Simulation summary

- Sc$_4$Mg$_3$Co$_2$ (P2/m): r2SCAN shortest Co–Co distance 2.33 Å, Sc–Co nearest-neighbor distance 2.52 Å, Mg–Co nearest-neighbor distance 2.97 Å
- Y$_5$ZnGa$_2$ (I4/mcm): r2SCAN shortest Ga–Ga distance 2.57 Å, Y–Ga nearest-neighbor distance 3.01 Å, Y–Zn nearest-neighbor distance 3.19 Å
- KFeBr3 (Pnma): r2SCAN+U+rVV10 Fe–Br nearest-neighbor distance 2.52 Å, K–Br nearest-neighbor distance 3.32 Å
- CaPd$_2$Ag (P4/mmm): r2SCAN Ca–Pd nearest-neighbor distance 2.89 Å, Pd–Ag nearest-neighbor distance 2.89 Å
- ZrTi$_2$Zn$_9$ (R$\bar{3}$m): r2SCAN shortest Zn–Zn distance 2.48 Å, Ti–Zn nearest-neighbor distance 2.89 Å, Zr–Zn nearest-neighbor distance 2.92 Å
- BaCdSb$_2$ (I4/mmm): r2SCAN+rVV10 Cd–Sb nearest-neighbor distance 2.93 Å, shortest Sb–Sb distance 3.22 Å, Ba–Sb nearest-neighbor distance 3.57 Å
- Sr$_3$Ta$_4$O$_{12}$ (Im$\bar{3}$): r2SCAN Ta–O nearest-neighbor distance 2.00 Å, Sr–O nearest-neighbor distance 2.76 Å
- LiCmO$_2$ (P2$_1$/c): r2SCAN Li–O nearest-neighbor distance 1.89 Å, closest curium–oxygen separation 2.34 Å